DFT results

| compound | symmetry | functional | result |
|---|---|---|---|
| KCaTmBr6 | P-31c | r2SCAN+rVV10 | field gradient Vzz (K) 0.00 ×10²¹ V/m²; field gradient Vzz (Ca) 0.28 ×10²¹ V/m²; field gradient's asymmetry (Ca) 0.00; quadrupole coupling size (Ca) 0.281 MHz; highest NQR line (Ca) 0.060 MHz; field gradient Vzz (Br) -8.24 ×10²¹ V/m² |
| RuRh8 | I4/mmm, No. 139 | r2SCAN meta-GGA | bulk modulus 289 GPa |